Within r2SCAN+rVV10, palladium tetrafluoride [Cmce, orthorhombic] is found to have a daylight through a 10 nm film of 75 %, a width of hyperbolic range of 0.00 eV and a mean interband ε2 from 800 to 2500 nm of 5.3.
Within r²SCAN, Ag4Ca4Ba3 [Immm, orthorhombic] is found to have a daylight through a 10 nm film of 58 %, a width of hyperbolic range of 0.00 eV and a mean interband ε2 from 800 to 2500 nm of 33.